Computed values

## Pd5IrGeSi2 [Amm2]
r²SCAN results
volume of the conventional unit cell: 264.2 Å³
number of formula units Z: 2

## LaInGa2S6 [P4/mmm]
GGA-PBEsol results
volume of the conventional unit cell (10 atoms): 212.5 Å³

## Ti3Mo2S2 [Imm2]
r²SCAN results
volume of the conventional unit cell: 215.3 Å³
number of atoms in the cell: 14

## rock salt-derived Mg2NbN3 [C2/m]
GGA-PBE results
volume of the conventional unit cell (Z = 4): 253.9 Å³

## Li2AgAs [P6_3/mmc]
r²SCAN results
volume of the conventional unit cell (8 atoms): 136.3 Å³

## KYTe2 [R-3m]
r²SCAN results
volume of the conventional unit cell (hexagonal axes): 428.5 Å³
number of formula units Z: 3

## Ag2MnPdF6 [P2_1/c]
r2SCAN+U results
volume of the conventional unit cell: 273.6 Å³
number of formula units Z: 2

## BeZnTe2 [P-4m2]
r²SCAN results
volume of the conventional unit cell: 102.2 Å³
number of formula units Z: 1
volume per atom: 25.54 Å³

## YCu3B2 [P6/mmm]
r²SCAN results
volume of the conventional unit cell: 71.51 Å³
number of atoms in the cell: 6

## DyMg3 [Pm-3m]
GGA-PBE results
volume of the conventional unit cell: 101.6 Å³
number of formula units Z: 1

## WSnS4 [P-6m2]
PBE+D3(BJ) results
volume of the conventional unit cell (Z = 1): 117.3 Å³

## VOF3 (vanadium oxytrifluoride) [R-3]
r²SCAN results
volume of the conventional unit cell (hexagonal axes): 1373 Å³
number of atoms in the cell: 90